Calculated properties

* Ca2In7Sn2 (C2/m): DFT-r2SCAN ⟨q_Bader⟩(Ca) 1.34 e, ⟨q_Bader⟩(In) -0.16 e, ⟨q_Bader⟩(Sn) -0.77 e
* orthorhombic HoPd2Ge (Pnma): DFT-r2SCAN ⟨q_Bader⟩(Ho) 1.68 e, ⟨q_Bader⟩(Pd) -0.76 e, ⟨q_Bader⟩(Ge) -0.15 e
* triclinic RbLiSeO3·2H2O (P1): DFT-r2SCAN ⟨q_Bader⟩(Rb) 0.89 e, ⟨q_Bader⟩(Li) 0.90 e, ⟨q_Bader⟩(H) 0.63 e, ⟨q_Bader⟩(Se) 2.00 e, ⟨q_Bader⟩(O) -1.26 e
* monoclinic Ni2Co3Te3O16 (Cm): r2SCAN+U ⟨q_Bader⟩(Ni) 1.39 e, ⟨q_Bader⟩(Co) 1.57 e, ⟨q_Bader⟩(Te) 3.32 e, ⟨q_Bader⟩(O) -1.09 e